Computed values

1. YHfB4 (P6/mmm): PET-OMat-S (machine-learned potential) unit cell volume (6 atoms) 65.56 Å³
2. SnHfMoS6 (P3m1): rev-vdW-DF2 volume of the unit cell (Z = 1) 189.0 Å³
3. Co₄Ba₂Ge₃As (Amm2): r²SCAN unit-cell volume 405.6 Å³, number of formula units Z 2, volume per atom 20.28 Å³
4. Sn3HgSeTe3 (Amm2): DFT-LDA (remark: doubtful: it relaxed to a cell whose proportions differ from the given one's by over 8%) unit cell volume (Z = 2) 458.5 Å³
5. NbMo₃ intermetallic (R3̄m): PET-MAD-S 1.6 (machine-learned potential) volume of the unit cell (hexagonal axes) 194.7 Å³, number of formula units Z 3
6. TiAg₂₀Au₁₅ intermetallic (Pmm2): r²SCAN unit cell volume 625.3 Å³, number of formula units Z 1, volume per atom 17.37 Å³
7. ordered In₀.₂₅Ga₀.₇₅N (P4̄3m): GGA-PBE conventional cell volume 102.2 Å³, number of atoms in the cell 8
8. GdIrCu intermetallic (Imma): r²SCAN volume of the conventional unit cell (12 atoms) 206.2 Å³
9. La₃Cu₃Au₂ intermetallic (Cmcm): r²SCAN unit cell volume (Z = 4) 746.9 Å³
10. lanthanum silver nitride (La₄AgN) (Pmmn): r²SCAN volume of the unit cell (Z = 2) 375.1 Å³
11. VBaO₃F (Pnma): r2SCANh unit cell volume 402.2 Å³, number of formula units Z 4
12. Pt₃GeSe₅ (R3̄m): r2SCAN+rVV10 unit cell volume (hexagonal axes, Z = 6) 1108 Å³